cubic Ni$_{2}$B in Fm$\bar{3}$m was studied in DFT-r2SCAN, where its elastic tensor component C$_{11}$ equals 520 GPa, its elastic tensor component C$_{12}$ equals 113 GPa and its elastic tensor component C$_{44}$ equals 40.5 GPa.
Within mBJ, tetragonal K$_{2}$HgSiTe$_{4}$ in I$\bar{4}$2m (uniaxially strained by +0.75% along [001]) is found to have a hole effective mass (harmonic mean over directions) of 0.951 m_0.